Task: estimate the r²SCAN+U result for NaVO₂ (space group C2/m, monoclinic).
Answer: rigidity modulus 83.3 GPa, elastic modulus 205 GPa, Poisson's ratio 0.23, density 4.21 g/cm^3, bulk modulus under hydrostatic loading 125 GPa and universal anisotropy factor AU 0.31

Task: estimate the r²SCAN+rVV10 result for HfMoSe₂Te₂ (space group P-6m2, hexagonal).
Answer: V/N 25.1 Å3/atom

Q: What does r²SCAN give for Ac₂In(SH)S₄ (space group Cmc2₁, orthorhombic)?
A: The calculated band gap Eg is 1.87 eV.

Q: What does r²SCAN+U shifted to the HSE06 gap give for GeV₃O₉ (space group Cc, monoclinic)?
A: The long-wavelength index of refraction is 2.17, the electronic part of the relative permittivity (εel) is 4.71, the refractive index n (λ = 589 nm) is 2.80, the Δn(λ → ∞) is 0.124, the optical birefringence at 589 nm is 0.591 and the direct absorption edge (α = 1 μm⁻¹) is 1.98 eV.

Q: What does r²SCAN + spin-orbit coupling give for positive charge carriers (holes) in Sr₂ScTaS₆ (space group P2₁/c, monoclinic) (remark: The undoped crystal's own electrons and holes change the coefficient by 10 μV/K or more up to 10¹⁸ per cm³ at 900 K, and the second set's often at heavier doping and lower temperature too. Those values hang on the gap, and on giving electrons and holes the same relaxation time. r2SCAN usually makes a gap too narrow. HSE06 gives these bands a gap of 1.62 eV)?
A: The (PF/τ)_max (300 K, abs(S) ≥ 100 μV/K) is 4.7 ×10¹⁰ W/(m K² s).

Task: estimate the r²SCAN result for CaY₃Pt₈ (space group P3m1, trigonal).
Answer: average Bader volume of Ca 12.5 Å3, average Bader volume of Y 14.8 Å3 and average Bader volume of Pt 21.0 Å3

Q: What does r²SCAN+rVV10 give for La6As3Se2S (space group C2/m)?
A: The reflectance trough wavelength is 390 nm and the reflectance at the local minimum of the reflection spectrum is 24 %.

Q: What does r²SCAN give for K₄Ni(N₃)₆·2H₂O (space group P-1, triclinic)?
A: The main component Vzz of the EFG tensor at Ni is 0.86 ×10²¹ V/m², the ηQ(Ni) is 0.84, the absolute value of eQV_zz/h at the nickel nucleus is 3.36 MHz and the highest NQR transition frequency for Ni is 1.87 MHz.

Q: What does r²SCAN+U give for Sr₃Cr₂O₆ (space group I4/mmm, tetragonal) (evaluated at temperature T = 600 K)?
A: The percentage ratio of third-order to harmonic forces under classical thermal sampling is 22, the percentage of the inverse lifetime of heat-carrying phonons due to four-phonon collisions is 17 and the Wigner coherence term as a percentage of total κL is 16.

Task: estimate the r²SCAN result for Ni₃Cu₂Al₂ (space group C2/m, monoclinic).
Answer: n(Ni 3d) per atom summed over filled states 8.9, mean energy of the filled nickel 3d states measured from the Fermi level -1.83 eV, n(Cu 3d) per atom summed over filled states 9.7, mean energy of the filled copper 3d states measured from the Fermi level -3.45 eV, n(Al 3p) per atom summed over filled states 2.6 and mean energy of the filled aluminum 3p states measured from the Fermi level -4.14 eV

Task: estimate the r²SCAN with HSE06 band edges result for P on Si's site in γ-Ca2SiO4 (space group Pnma) (in the growth that favours it most).
Answer: E_form at the VBM (q = +1) -3.68 eV and E_form at the VBM (q = -1) 6.37 eV

Task: estimate the r²SCAN + spin-orbit coupling result for CaCoGa₂ (space group Cmcm, orthorhombic).
Answer: Co orbital magnetic moment (spin quantization axis along b) 0.054 μ_B